{"formula": "B2 Ir2 La1 N1", "sg": "I4/mmm, #139", "case": "ε_[001] = -0.8%, uniaxial", "xc": "HSE03", "volume [Å3/atom]": 12.6}
{"formula": "Ag1 Cu2 O4 Sb1", "sg": "Cc, #9", "case": "treated as non-magnetic", "xc": "r2SCAN+rVV10", "volume [Å3/atom]": 13.7}
{"formula": "Mg2CoZn2Cu", "sg": "C2/m", "xc": "HSE", "volume [Å3/atom]": 14.7}
{"formula": "NbAsS", "sg": "Immm", "case": "+3% uniaxial strain along [001]", "xc": "LDA", "volume [Å3/atom]": 16.9}
{"formula": "LaFe2Si", "sg": "R3m", "xc": "r²SCAN", "volume [Å3/atom]": 19.1}
{"formula": "N1 Pb1 Sc3", "sg": "Pm-3m, #221", "xc": "r2SCAN+rVV10", "volume [Å3/atom]": 17.7}
{"formula": "Pt2 S8 Se2 Sn3", "sg": "P3m1, #156", "case": "ε_[11-20] = -1.5%, uniaxial", "xc": "optPBE-vdW", "volume [Å3/atom]": 22.9}
{"formula": "Cd1 F6 Hf1", "sg": "Fm-3m, #225", "case": "at p = 16 GPa", "xc": "rSCAN", "volume [Å3/atom]": 16.2}